crystal; space group; theory; result
Ti2V2In; I4/mmm, no. 139; r²SCAN; "unscreened plasma energy of free electrons 2.44 eV; least unscreened plasma energy over polarisations 0.54 eV; lowest plasmon 14.33 eV; sunlight absorbed by an opaque piece 45 %; daylight through a 10 nm film 19 %; width of hyperbolic range 0.00 eV"
CaLa4Bi5; Immm; r2SCAN+rVV10; "unscreened plasma energy of free electrons 2.21 eV; least unscreened plasma energy over polarisations 1.87 eV; lowest plasmon 12.24 eV; sunlight absorbed by an opaque piece 63 %; daylight through a 10 nm film 46 %; width of hyperbolic range 0.00 eV"
Mg6Zn6In; Immm, no. 71; r²SCAN; "unscreened plasma energy of free electrons 7.04 eV; least unscreened plasma energy over polarisations 6.62 eV; lowest plasmon 11.77 eV; plasmonic quality −ε1/ε2 at 633 nm 2.1; sunlight absorbed by an opaque piece 13 %; daylight through a 10 nm film 17 %"
Cu2Al3; P-3m1, no. 164; r²SCAN; "unscreened plasma energy of free electrons 6.19 eV; least unscreened plasma energy over polarisations 5.80 eV; lowest plasmon 16.37 eV; sunlight absorbed by an opaque piece 37 %; daylight through a 10 nm film 16 %; width of hyperbolic range 0.00 eV"
Ti2PdPt; Cmmm; r²SCAN; "unscreened plasma energy of free electrons 5.08 eV; least unscreened plasma energy over polarisations 4.90 eV; lowest plasmon 11.80 eV; plasmonic quality −ε1/ε2 at 633 nm 0.29; sunlight absorbed by an opaque piece 39 %; daylight through a 10 nm film 26 %"
ZrRuAu2; P4/mmm, no. 123; r²SCAN; "unscreened plasma energy of free electrons 2.57 eV; lowest plasmon 12.47 eV; sunlight absorbed by an opaque piece 39 %; daylight through a 10 nm film 7 %; width of hyperbolic range 0.00 eV; mean interband ε2 from 800 to 2500 nm 26"
Y2Sc3; R-3m, no. 166; r²SCAN; "unscreened plasma energy of free electrons 2.64 eV; least unscreened plasma energy over polarisations 2.54 eV; lowest plasmon 12.37 eV; plasmonic quality −ε1/ε2 at 633 nm 0.13; sunlight absorbed by an opaque piece 47 %; daylight through a 10 nm film 35 %"
La2Pd4InAs3; P-4m2, no. 115; r²SCAN; "unscreened plasma energy of free electrons 3.31 eV; least unscreened plasma energy over polarisations 2.61 eV; lowest plasmon 13.00 eV; sunlight absorbed by an opaque piece 48 %; daylight through a 10 nm film 30 %; width of hyperbolic range 0.00 eV"